rhombohedral Os3AcTl2O12 [R-3m, no. 166] was studied in DFT-r2SCAN, where its distance to the convex hull equals 61 meV atom⁻¹, its atomization energy per atom equals 5.09 eV per atom, its Fermi-level density of states equals 0.33 per eV per atom, its unenhanced Sommerfeld coefficient γ equals 13.9 mJ/(mol K²), its crystallographic density Dx equals 9.11 g/cm^3 and its formation energy with SOC equals -1.408 eV per atom.
Within PBEsol+DMFT, tetragonal Ga3Co4Ti [I4/mmm, no. 139] (at 9 GPa) is found to have a Sommerfeld coefficient γ of 24.664 mJ/(mol K²).
a-Hf0.54Sr0.46Ox was studied in r²SCAN+rVV10 (remark: a learned potential made the glass), where its phonon entropy Sph (T = 300 K) equals 2.86 k_B per atom and its zero-point energy per atom equals 58.5 meV atom⁻¹.
Within DFT-r2SCAN, trigonal PdNiBa6 [P-31c, no. 163] is found to have a distance to the convex hull of 38 meV atom⁻¹, an atomization energy per atom of 2.77 eV per atom, a Fermi-level density of states of 0.63 per eV per atom, an unenhanced Sommerfeld coefficient γ of 11.84 mJ/(mol K²) and a crystallographic density Dx of 4.16 g/cm^3.